Rb<sub>2</sub>AgPa<sub>2</sub>Se<sub>6</sub> (C2/m) by r2SCAN+rVV10 shifted to the HSE06 gap => calculated absorption edge offset above E<sub>g</sub> 0.04 eV, direct absorption edge (α = 10 μm⁻¹) 1.11 eV, direct absorption coefficient at 589 nm 0.58 per μm, ideal solar cell efficiency for a 0.5 μm thick absorber with direct absorption only 26.8 %
RbYHgTe<sub>3</sub> (Cmcm) by r2SCAN+rVV10 shifted to the HSE06 gap => calculated absorption edge offset above E<sub>g</sub> 0.21 eV, direct absorption edge (α = 10 μm⁻¹) 2.79 eV, direct absorption coefficient at 589 nm 4.2 per μm, ideal solar cell efficiency for a 0.5 μm thick absorber with direct absorption only 24.2 %
Li2ScNpSe4 (P2/m) by r2SCAN shifted to the HSE06 gap => calculated absorption edge offset above E<sub>g</sub> 0.14 eV, direct absorption edge (α = 10 μm⁻¹) 1.94 eV, direct absorption coefficient at 589 nm 21 per μm, ideal solar cell efficiency for a 0.5 μm thick absorber with direct absorption only 26.1 %
lanthanum rhodium oxide (LaRhO<sub>3</sub>) (Cmcm) by r2SCAN shifted to the HSE06 gap => calculated absorption edge offset above E<sub>g</sub> 0.22 eV, direct absorption edge (α = 10 μm⁻¹) 3.44 eV, direct absorption coefficient at 589 nm 0.00 per μm, ideal solar cell efficiency for a 0.5 μm thick absorber with direct absorption only 8.0 %
BaAu<sub>2</sub>GeSeS<sub>3</sub> (P1) by r2SCAN+rVV10 shifted to the HSE06 gap => calculated absorption edge offset above E<sub>g</sub> 1.12 eV, direct absorption edge (α = 10 μm⁻¹) 3.06 eV, direct absorption coefficient at 589 nm 0.35 per μm, ideal solar cell efficiency for a 0.5 μm thick absorber with direct absorption only 11.4 %
Rb3MgCd2Br9 (P-3m1) by r2SCAN+rVV10 shifted to the HSE06 gap => calculated absorption edge offset above E<sub>g</sub> 0.46 eV, direct absorption edge (α = 10 μm⁻¹) 5.39 eV, direct absorption coefficient at 589 nm 0.00 per μm, ideal solar cell efficiency for a 0.5 μm thick absorber with direct absorption only 3.5 %
Zn<sub>5</sub>In<sub>2</sub>S<sub>8</sub> (I-4m2) by r2SCAN shifted to the HSE06 gap => calculated absorption edge offset above E<sub>g</sub> 0.08 eV, direct absorption edge (α = 10 μm⁻¹) 3.92 eV, direct absorption coefficient at 589 nm 0.00 per μm, ideal solar cell efficiency for a 0.5 μm thick absorber with direct absorption only 8.4 %
KGeH (P2<sub>1</sub>/m) by r2SCAN+rVV10 shifted to the HSE06 gap => calculated absorption edge offset above E<sub>g</sub> 0.03 eV, direct absorption edge (α = 10 μm⁻¹) 1.85 eV, ideal solar cell efficiency for a 0.5 μm thick absorber with direct absorption only 30.9 %
C<sub>18</sub>H<sub>10</sub>Cl<sub>2</sub>N<sub>2</sub>O<sub>2</sub> (P-1) by r2SCAN+rVV10 shifted to the HSE06 gap => calculated absorption edge offset above E<sub>g</sub> 0.05 eV, direct absorption edge (α = 10 μm⁻¹) 1.96 eV, ideal solar cell efficiency for a 0.5 μm thick absorber with direct absorption only 19.1 %
RbBiTe<sub>2</sub> (R-3m) by r2SCAN+rVV10 shifted to the HSE06 gap => calculated absorption edge offset above E<sub>g</sub> 0.26 eV, direct absorption edge (α = 10 μm⁻¹) 2.12 eV, direct absorption coefficient at 589 nm 9.1 per μm, ideal solar cell efficiency for a 0.5 μm thick absorber with direct absorption only 21.0 %
Cs3TaTe2S2 (Fmm2) by r2SCAN+rVV10 shifted to the HSE06 gap => calculated absorption edge offset above E<sub>g</sub> 0.01 eV, direct absorption edge (α = 10 μm⁻¹) 3.08 eV, direct absorption coefficient at 589 nm 0.00 per μm, ideal solar cell efficiency for a 0.5 μm thick absorber with direct absorption only 8.1 %
Na3PaPu3Se8 (R-3m) by r2SCAN+rVV10 shifted to the HSE06 gap => calculated absorption edge offset above E<sub>g</sub> 0.00 eV, direct absorption edge (α = 10 μm⁻¹) 1.75 eV, direct absorption coefficient at 589 nm 2.7 per μm, ideal solar cell efficiency for a 0.5 μm thick absorber with direct absorption only 25.0 %
Ca3SmSb3 (Cc) by r2SCAN+rVV10 shifted to the HSE06 gap (remark: 4f levels left out) => calculated absorption edge offset above E<sub>g</sub> 0.32 eV, direct absorption edge (α = 10 μm⁻¹) 1.55 eV, direct absorption coefficient at 589 nm 33 per μm, ideal solar cell efficiency for a 0.5 μm thick absorber with direct absorption only 21.5 %
MnWF6 (R-3) by r2SCAN+U shifted to the HSE06 gap => calculated absorption edge offset above E<sub>g</sub> 0.15 eV, direct absorption edge (α = 10 μm⁻¹) 4.93 eV, direct absorption coefficient at 589 nm 0.00 per μm, ideal solar cell efficiency for a 0.5 μm thick absorber with direct absorption only 1.8 %
MgCo<sub>3</sub>MnO<sub>8</sub> (C2) by r2SCAN+U shifted to the HSE06 gap => calculated absorption edge offset above E<sub>g</sub> 0.12 eV, direct absorption edge (α = 10 μm⁻¹) 2.96 eV, direct absorption coefficient at 589 nm 0.00 per μm, ideal solar cell efficiency for a 0.5 μm thick absorber with direct absorption only 11.0 %
BaAu<sub>2</sub>SiS<sub>4</sub> (I222) by r2SCAN+rVV10 shifted to the HSE06 gap => calculated absorption edge offset above E<sub>g</sub> 1.11 eV, direct absorption edge (α = 10 μm⁻¹) 3.33 eV, direct absorption coefficient at 589 nm 0.00 per μm, ideal solar cell efficiency for a 0.5 μm thick absorber with direct absorption only 8.3 %
Sr<sub>8</sub>As<sub>3</sub>PBr<sub>4</sub> (R-3m) by r2SCAN+rVV10 shifted to the HSE06 gap => calculated absorption edge offset above E<sub>g</sub> 0.16 eV, direct absorption edge (α = 10 μm⁻¹) 2.56 eV, direct absorption coefficient at 589 nm 0.15 per μm, ideal solar cell efficiency for a 0.5 μm thick absorber with direct absorption only 17.3 %
Ag2Ga2Se3S (C2) by r2SCAN shifted to the HSE06 gap => calculated absorption edge offset above E<sub>g</sub> 0.16 eV, direct absorption edge (α = 10 μm⁻¹) 2.95 eV, direct absorption coefficient at 589 nm 3.6 per μm, ideal solar cell efficiency for a 0.5 μm thick absorber with direct absorption only 25.3 %
CaCoHf₂N₄ (Cmcm, No. 63) by r2SCAN shifted to the HSE06 gap => calculated absorption edge offset above E<sub>g</sub> 0.45 eV, direct absorption edge (α = 10 μm⁻¹) 1.62 eV, direct absorption coefficient at 589 nm 37 per μm, ideal solar cell efficiency for a 0.5 μm thick absorber with direct absorption only 20.3 %
CsK<sub>3</sub>ZnSb<sub>2</sub> (P6<sub>3</sub>/mmc) by r2SCAN+rVV10 shifted to the HSE06 gap => calculated absorption edge offset above E<sub>g</sub> 0.17 eV, direct absorption edge (α = 10 μm⁻¹) 2.26 eV, ideal solar cell efficiency for a 0.5 μm thick absorber with direct absorption only 23.4 %
Mg<sub>2</sub>PoS (I-42d) by r2SCAN shifted to the HSE06 gap + spin-orbit coupling => calculated absorption edge offset above E<sub>g</sub> 0.14 eV, direct absorption edge (α = 10 μm⁻¹) 3.30 eV, direct absorption coefficient at 589 nm 0.78 per μm, ideal solar cell efficiency for a 0.5 μm thick absorber with direct absorption only 18.5 %
BaPt<sub>4</sub>As<sub>6</sub> (C2/c) by r2SCAN shifted to the HSE06 gap => calculated absorption edge offset above E<sub>g</sub> 0.30 eV, direct absorption edge (α = 10 μm⁻¹) 1.48 eV, direct absorption coefficient at 589 nm 34 per μm, ideal solar cell efficiency for a 0.5 μm thick absorber with direct absorption only 15.3 %
Sr<sub>4</sub>MnRe<sub>2</sub>O<sub>12</sub> (R-3m) by r2SCAN+U shifted to the HSE06 gap => calculated absorption edge offset above E<sub>g</sub> 0.06 eV, direct absorption edge (α = 10 μm⁻¹) 1.73 eV, direct absorption coefficient at 589 nm 5.7 per μm, ideal solar cell efficiency for a 0.5 μm thick absorber with direct absorption only 25.1 %
Sr6As2PN (P21/c) by r2SCAN+rVV10 shifted to the HSE06 gap => calculated absorption edge offset above E<sub>g</sub> 0.11 eV, direct absorption edge (α = 10 μm⁻¹) 2.39 eV, direct absorption coefficient at 589 nm 3.3 per μm, ideal solar cell efficiency for a 0.5 μm thick absorber with direct absorption only 27.8 %
YMnCrO6 (P-31c) by r2SCAN+U shifted to the HSE06 gap => calculated absorption edge offset above E<sub>g</sub> 0.05 eV, direct absorption edge (α = 10 μm⁻¹) 2.04 eV, direct absorption coefficient at 589 nm 19 per μm, ideal solar cell efficiency for a 0.5 μm thick absorber with direct absorption only 24.0 %
Ag<sub>2</sub>PbCuF<sub>8</sub> (P-1) by r2SCAN shifted to the HSE06 gap => calculated absorption edge offset above E<sub>g</sub> 0.05 eV, direct absorption edge (α = 10 μm⁻¹) 1.98 eV, ideal solar cell efficiency for a 0.5 μm thick absorber with direct absorption only 22.8 %
BaCaPdO<sub>3</sub> (C2/m) by r2SCAN shifted to the HSE06 gap => calculated absorption edge offset above E<sub>g</sub> 0.90 eV, direct absorption edge (α = 10 μm⁻¹) 3.59 eV, direct absorption coefficient at 589 nm 0.00 per μm, ideal solar cell efficiency for a 0.5 μm thick absorber with direct absorption only 3.3 %
MoH<sub>2</sub>Br<sub>6</sub> (P-1) by r2SCAN+U+rVV10 shifted to the HSE06 gap => calculated absorption edge offset above E<sub>g</sub> 0.61 eV, direct absorption edge (α = 10 μm⁻¹) 1.99 eV, direct absorption coefficient at 589 nm 13 per μm, ideal solar cell efficiency for a 0.5 μm thick absorber with direct absorption only 11.2 %
chromic sulfide (Cr<sub>2</sub>S<sub>3</sub>) (P-1) by r2SCAN shifted to the HSE06 gap => calculated absorption edge offset above E<sub>g</sub> 0.27 eV, direct absorption edge (α = 10 μm⁻¹) 1.88 eV, direct absorption coefficient at 589 nm 17 per μm, ideal solar cell efficiency for a 0.5 μm thick absorber with direct absorption only 22.8 %
Li<sub>3</sub>BaP<sub>2</sub> (C2/m) by r2SCAN shifted to the HSE06 gap => calculated absorption edge offset above E<sub>g</sub> 0.67 eV, direct absorption edge (α = 10 μm⁻¹) 2.61 eV, direct absorption coefficient at 589 nm 7.0 per μm, ideal solar cell efficiency for a 0.5 μm thick absorber with direct absorption only 17.6 %
Rb<sub>2</sub>Sb<sub>4</sub>S<sub>7</sub> (P2<sub>1</sub>/c) by r2SCAN+rVV10 shifted to the HSE06 gap => calculated absorption edge offset above E<sub>g</sub> 0.30 eV, direct absorption edge (α = 10 μm⁻¹) 2.46 eV, direct absorption coefficient at 589 nm 0.11 per μm, ideal solar cell efficiency for a 0.5 μm thick absorber with direct absorption only 16.4 %
CsTaI<sub>6</sub> (C2/c) by r2SCAN+rVV10 shifted to the HSE06 gap => calculated absorption edge offset above E<sub>g</sub> 0.08 eV, direct absorption edge (α = 10 μm⁻¹) 1.89 eV, direct absorption coefficient at 589 nm 24 per μm, ideal solar cell efficiency for a 0.5 μm thick absorber with direct absorption only 27.6 %